Task: estimate the r2SCAN+rVV10 result for ZrP₂S₇ in Fddd.
Answer: CV at 50 K 44 J/(mol K), CV at 100 K 108 J/(mol K), CV at 200 K 178 J/(mol K), CV at 298 K 209 J/(mol K), CV at 600 K 238 J/(mol K) and CV at 1000 K 245 J/(mol K)

Task: estimate the r2SCAN+rVV10 result for NiMnS₄ (nickel manganese sulfide) in C2/m.
Answer: CV at 50 K 19.2 J/(mol K), CV at 100 K 61.2 J/(mol K), CV at 200 K 113.4 J/(mol K), CV at 298 K 131.4 J/(mol K), CV at 600 K 144.6 J/(mol K) and CV at 1000 K 147.6 J/(mol K)

Task: estimate the DFT-r2SCAN result for Y₃MnGaS₇ (yttrium manganese gallium sulfide) in P6₃.
Answer: CV at 50 K 66 J/(mol K), CV at 100 K 162 J/(mol K), CV at 200 K 247 J/(mol K), CV at 298 K 274 J/(mol K), CV at 600 K 293 J/(mol K) and CV at 1000 K 296 J/(mol K)

Task: estimate the DFT-r2SCAN result for Sr₃CaRhO₆ (strontium calcium rhodium oxide) in R3̄c.
Answer: CV at 50 K 36 J/(mol K), CV at 100 K 106 J/(mol K), CV at 200 K 191 J/(mol K), CV at 298 K 229 J/(mol K), CV at 600 K 262 J/(mol K) and CV at 1000 K 270 J/(mol K)

Task: estimate the DFT-r2SCAN result for half-Heusler DyPtBi.
Answer: CV at 50 K 39.0 J/(mol K), CV at 100 K 62.1 J/(mol K), CV at 200 K 71.4 J/(mol K), CV at 298 K 73.2 J/(mol K), CV at 600 K 74.4 J/(mol K) and CV at 1000 K 74.7 J/(mol K)

Task: estimate the DFT-r2SCAN result for Ba₄HfO₆ (barium hafnium oxide) in R3̄c.
Answer: CV at 50 K 73 J/(mol K), CV at 100 K 141 J/(mol K), CV at 200 K 213 J/(mol K), CV at 298 K 242 J/(mol K), CV at 600 K 265 J/(mol K) and CV at 1000 K 271 J/(mol K)

Q: What does DFT-r2SCAN give for Ce₂RhIn₈ intermetallic in P4/mmm?
A: The CV at 50 K is 139 J/(mol K), the CV at 100 K is 224 J/(mol K), the CV at 200 K is 260 J/(mol K), the CV at 298 K is 267 J/(mol K), the CV at 600 K is 273 J/(mol K) and the CV at 1000 K is 274 J/(mol K).

Task: estimate the r2SCAN+U result for NaCr₃O₈ (sodium chromium oxide) in C2/m.
Answer: CV at 50 K 35 J/(mol K), CV at 100 K 94 J/(mol K), CV at 200 K 172 J/(mol K), CV at 298 K 215 J/(mol K), CV at 600 K 269 J/(mol K) and CV at 1000 K 287 J/(mol K)

Task: estimate the r2SCAN+rVV10 result for spinel Y₂ZnSe₄.
Answer: CV at 50 K 62.3 J/(mol K), CV at 100 K 124.6 J/(mol K), CV at 200 K 158.9 J/(mol K), CV at 298 K 167.3 J/(mol K), CV at 600 K 172.9 J/(mol K) and CV at 1000 K 173.6 J/(mol K)

Q: What does DFT-r2SCAN give for SrMnAsF in P4/nmm?
A: The CV at 50 K is 25.6 J/(mol K), the CV at 100 K is 60.4 J/(mol K), the CV at 200 K is 86.0 J/(mol K), the CV at 298 K is 93.2 J/(mol K), the CV at 600 K is 98.0 J/(mol K) and the CV at 1000 K is 99.2 J/(mol K).

Q: What does DFT-r2SCAN give for Ba₂Zr₃O₈ (barium zirconium oxide) in C2/m?
A: The CV at 50 K is 52 J/(mol K), the CV at 100 K is 118 J/(mol K), the CV at 200 K is 213 J/(mol K), the CV at 298 K is 261 J/(mol K), the CV at 600 K is 306 J/(mol K) and the CV at 1000 K is 317 J/(mol K).

Q: What does DFT-r2SCAN give for MgRu₂O₆ (magnesium ruthenium oxide) in P4₂/mnm?
A: The CV at 50 K is 11.7 J/(mol K), the CV at 100 K is 49.5 J/(mol K), the CV at 200 K is 121.5 J/(mol K), the CV at 298 K is 162.9 J/(mol K), the CV at 600 K is 205.2 J/(mol K) and the CV at 1000 K is 216.9 J/(mol K).

Q: What does r2SCAN+rVV10 give for TlSmSe₂ (thallium samarium selenide) in R3̄m?
A: The CV at 50 K is 54.0 J/(mol K), the CV at 100 K is 82.4 J/(mol K), the CV at 200 K is 94.8 J/(mol K), the CV at 298 K is 97.6 J/(mol K), the CV at 600 K is 99.2 J/(mol K) and the CV at 1000 K is 99.6 J/(mol K).

Q: What does r2SCAN+rVV10 give for BaZn₂Sb₂ (barium zinc antimonide) in Pnma?
A: The CV at 50 K is 62.0 J/(mol K), the CV at 100 K is 99.5 J/(mol K), the CV at 200 K is 117.0 J/(mol K), the CV at 298 K is 121.0 J/(mol K), the CV at 600 K is 124.0 J/(mol K) and the CV at 1000 K is 124.5 J/(mol K).

Q: What does DFT-r2SCAN give for Gd3NbO7 in P-1?
A: The CV at 50 K is 43 J/(mol K), the CV at 100 K is 102 J/(mol K), the CV at 200 K is 182 J/(mol K), the CV at 298 K is 221 J/(mol K), the CV at 600 K is 258 J/(mol K) and the CV at 1000 K is 268 J/(mol K).

Task: estimate the DFT-r2SCAN result for La3Bi5O12 in I-43m.
Answer: CV at 50 K 116 J/(mol K), CV at 100 K 232 J/(mol K), CV at 200 K 362 J/(mol K), CV at 298 K 422 J/(mol K), CV at 600 K 476 J/(mol K) and CV at 1000 K 490 J/(mol K)

Q: What does r2SCAN+U give for V₃O₇ (vanadium oxide) in C2/c?
A: The CV at 50 K is 21 J/(mol K), the CV at 100 K is 68 J/(mol K), the CV at 200 K is 139 J/(mol K), the CV at 298 K is 177 J/(mol K), the CV at 600 K is 224 J/(mol K) and the CV at 1000 K is 239 J/(mol K).

Task: estimate the DFT-r2SCAN result for ordered inverse spinel Mg₂SnO₄ in P4₁22.
Answer: CV at 50 K 9.8 J/(mol K), CV at 100 K 37.8 J/(mol K), CV at 200 K 96.6 J/(mol K), CV at 298 K 128.8 J/(mol K), CV at 600 K 161.0 J/(mol K) and CV at 1000 K 169.4 J/(mol K)

Q: What does DFT-r2SCAN give for CaGa₂Al₂ intermetallic in I4/mmm?
A: The CV at 50 K is 30.5 J/(mol K), the CV at 100 K is 73.0 J/(mol K), the CV at 200 K is 106.5 J/(mol K), the CV at 298 K is 116.0 J/(mol K), the CV at 600 K is 122.5 J/(mol K) and the CV at 1000 K is 124.0 J/(mol K).

Task: estimate the r2SCAN+U result for Ba₂Fe₂O₅ (barium iron oxide) in Imma.
Answer: CV at 50 K 39.6 J/(mol K), CV at 100 K 97.2 J/(mol K), CV at 200 K 161.1 J/(mol K), CV at 298 K 188.1 J/(mol K), CV at 600 K 213.3 J/(mol K) and CV at 1000 K 220.5 J/(mol K)

Task: estimate the DFT-r2SCAN result for RbCO2N4 in C2/c.
Answer: CV at 50 K 40.8 J/(mol K), CV at 100 K 65.6 J/(mol K), CV at 200 K 92.8 J/(mol K), CV at 298 K 114.4 J/(mol K), CV at 600 K 158.4 J/(mol K) and CV at 1000 K 181.6 J/(mol K)

Task: estimate the r2SCAN+rVV10 result for Sr₂GaAlSe₅ (strontium gallium aluminum selenide) in Cmc2₁.
Answer: CV at 50 K 82.8 J/(mol K), CV at 100 K 154.8 J/(mol K), CV at 200 K 200.7 J/(mol K), CV at 298 K 213.3 J/(mol K), CV at 600 K 221.4 J/(mol K) and CV at 1000 K 223.2 J/(mol K)

Task: estimate the r2SCAN+rVV10 result for AgBSe₂ in P1̄.
Answer: CV at 50 K 38.0 J/(mol K), CV at 100 K 60.0 J/(mol K), CV at 200 K 77.6 J/(mol K), CV at 298 K 85.6 J/(mol K), CV at 600 K 95.2 J/(mol K) and CV at 1000 K 98.0 J/(mol K)

Task: estimate the DFT-r2SCAN result for BaZn₂(PO₄)₂ in P2₁/c.
Answer: CV at 50 K 55 J/(mol K), CV at 100 K 110 J/(mol K), CV at 200 K 179 J/(mol K), CV at 298 K 222 J/(mol K), CV at 600 K 285 J/(mol K) and CV at 1000 K 308 J/(mol K)